Simulation summary

DFT-r2SCAN run on Au1 Sb2 Se1 [Pmmm, #47] finished: states at Fermi level with spin-orbit coupling = 0.40 per eV per atom
DFT-r2SCAN run on K1 O25 P2 Re7 [Cm, #8] finished: states at Fermi level with spin-orbit coupling = 0.25 per eV per atom
DFT-r2SCAN run on Bi1 Sb2 Sc6 Se3 [C2/m, #12] finished: states at Fermi level with spin-orbit coupling = 0.50 per eV per atom
DFT-r2SCAN run on Pt2ZnAl3 [Pmc21] finished: states at Fermi level with spin-orbit coupling = 0.17 per eV per atom, cohesive energy with spin-orbit coupling = 4.57 eV/atom
r²SCAN+rVV10 run on magnesium silver antimonide [F-43m, #216] finished: states at Fermi level with spin-orbit coupling = 0.12 per eV per atom
DFT-r2SCAN run on Ga5 La1 Pt1 [P4/mmm, #123] finished: states at Fermi level with spin-orbit coupling = 0.40 per eV per atom
DFT-r2SCAN run on Cr1 Pt8 [I4/mmm, #139] finished: states at Fermi level with spin-orbit coupling = 1.44 per eV per atom, cohesive energy with spin-orbit coupling = 5.12 eV/atom
DFT-r2SCAN run on Au1 Ca1 Pd1 Sr1 [Amm2, #38] finished: states at Fermi level with spin-orbit coupling = 0.39 per eV per atom
DFT-r2SCAN run on Ir5 La8 Rh1 [I-4, #82] finished: states at Fermi level with spin-orbit coupling = 0.58 per eV per atom, cohesive energy with spin-orbit coupling = 5.58 eV/atom
DFT-r2SCAN run on ScInSn [P21/c] finished: states at Fermi level with spin-orbit coupling = 0.37 per eV per atom
DFT-r2SCAN run on Au1 O1 [C2/c, #15] finished: states at Fermi level with spin-orbit coupling = 0.20 per eV per atom
DFT-r2SCAN run on La3 Sn7 [Cmmm, #65] finished: states at Fermi level with spin-orbit coupling = 0.45 per eV per atom
r²SCAN+rVV10 run on Fr3AuPo [P63/m] finished: states at Fermi level with spin-orbit coupling = 0.14 per eV per atom
DFT-r2SCAN run on Pd1 Pt12 Sn3 [P4/mmm, #123] finished: states at Fermi level with spin-orbit coupling = 0.78 per eV per atom
DFT-r2SCAN run on Sb5 U3 V1 [P6_3/mcm, #193] finished: states at Fermi level with spin-orbit coupling = 0.62 per eV per atom
DFT-r2SCAN run on orthorhombic Pd2Sn finished: states at Fermi level with spin-orbit coupling = 0.36 per eV per atom